formula & symmetry & system & functional & remark & result \\
\hline
Sr2GeS4 & P21/m & - & r2SCAN+rVV10 & - & mean Sr Bader volume 19.0 Å^3; mean Ge Bader volume 12.1 Å^3; mean S Bader volume 31.0 Å^3 \\
ordered Hg0.5Cd0.5S & R3m & - & r2SCAN+rVV10 & - & enthalpy of formation -0.49 eV per atom \\
Pm-3m CsBr(110) on F-43m ZnTe(110) & - & - & r2SCAN+rVV10 with HSE06 band edges & - & VBO (CsBr relative to ZnTe) -0.928 eV; CBO (CsBr relative to ZnTe) 2.60 eV \\
CsYbSe2 & P63/mmc & - & r2SCAN+rVV10 & - & elastic constant C11 58.5 GPa; elastic constant C12 24.2 GPa; elastic constant C13 25.5 GPa; elastic constant C33 73.1 GPa; elastic constant C44 22.3 GPa \\
Rb2NaVS4 & Fddd & - & r2SCAN+rVV10 shifted to the HSE06 gap & - & calculated absorption onset energy minus bandgap 0.14 eV; direct optical absorption onset E_onset at 10 μm⁻¹ 3.06 eV; optical absorption coefficient for vertical transitions at a wavelength of 589 nm 0.00 per μm; ideal solar cell efficiency η (thickness L = 0.5 μm, direct absorption) 6.3 % \\
K2Ag2ZrSe4 & C222 & - & HSE06 & - & calculated minimum direct band gap 2.70 eV; calculated electronic band gap E_g with SOC included 2.40 eV \\
Ba8PdPt2In & P2/m & - & r2SCAN & - & per-atom electron population of the occupied In(5s) states 1.8; barycentre of the filled part of the In 5s band referenced to the Fermi energy -5.11 eV; per-atom electron population of the occupied In(5p) states 3.2; barycentre of the filled part of the In 5p band referenced to the Fermi energy -0.83 eV \\
Sr4OF6 & P42/nmc & holes & r2SCAN + spin-orbit coupling & The holes are so heavy that they may hop rather than move in bands, which the calculation assumes & thermopower S with 1e+18 carriers/cm³ at 300 K 868 uV/K; thermopower S with 1e+19 carriers/cm³ at 300 K 669 uV/K; thermopower S with 1e+20 carriers/cm³ at 300 K 471 uV/K; thermopower S with 1e+21 carriers/cm³ at 300 K 271 uV/K \\